First-principles data

| crystal | symmetry | functional | wavelength of the reflectance dip [nm] | reflectivity at the bottom of the spectral dip [%] |
|---|---|---|---|---|
| C2CuHf4Sn | P-6m2 | r2SCAN | 610 | 45 |
| La3Pd4Sn4 | Immm | r2SCAN | 410 | 43 |